Computed values

According to DFT-HSE06, LiCa2NTe (C2/m) has a unit cell volume (Z = 2) of 203.4 Å³ and a volume per atom of 20.34 Å³.
At the DFT (LDA) level, NbIrGe (Pnma) shows a unit cell volume (12 atoms) of 181.0 Å³.
At the PET-OMAD-S+D3(BJ) (machine-learned potential) level, BiSb7Te3Se3 (Cm) shows a unit cell volume of 778.8 Å³ and a number of atoms in the cell of 28.
According to DFT-PBEsol, Cu3AsS4 (P-43m) has a unit cell volume of 142.9 Å³ and a number of atoms in the cell of 8.
At the r2SCAN+D3(BJ) level, orpiment (arsenious sulfide) shows a unit cell volume of 470.2 Å³, a number of atoms in the cell of 20 and a volume per atom of 23.51 Å³.
At the DFT-r2SCAN level, Sr5Pt2Au (I4/mcm) shows a unit cell volume (Z = 4) of 1002 Å³.
At the DFT-r2SCAN level, InGa2B3As6 (P3m1) shows a unit cell volume of 226.3 Å³ and a number of atoms in the cell of 12.
At the r2SCAN+rVV10 level, SrCu2O2 (I4_1/amd) shows a unit cell volume of 287.0 Å³ and a number of atoms in the cell of 20.